Within r²SCAN, HoSbO4 (P21/c) is found to have a b-axis hole effective mass of 4.3 m_0, an effective mass of holes at an angle of 10° to [101] of 5.2 m_0 and an effective mass of holes at an angle of 11° to [10−1] of 8.5 m_0. Within r²SCAN, Rb2Al2As2O7 (P-3m1) is found to have a hole effective mass mh* in the (001) plane of 7.2 m_0 and a mh* (∥ c) of 11 m_0. MgHgS2 (I-42d) was studied in r²SCAN, where its hole effective mass mh* in the (001) plane equals 1.3 m_0 and its mh* (∥ c) equals 1.1 m_0. Within r²SCAN+rVV10, CsAt2 (I4/mmm) is found to have a hole effective mass mh* in the (001) plane of 4.4 m_0 and a mh* (∥ c) of 0.32 m_0.